Cu3MoCl6 [P31m] by r2SCAN+rVV10 => ρ 3.95 g cm⁻³, decomposition energy (negative if stable) 54 meV per atom, energy of cohesion 3.46 eV per atom
MnNiGeSb [P3m1] by r2SCAN+rVV10 => ρ 7.45 g cm⁻³, decomposition energy (negative if stable) 77 meV per atom, energy of cohesion 4.02 eV per atom, density of states at the Fermi level 0.37 per eV per atom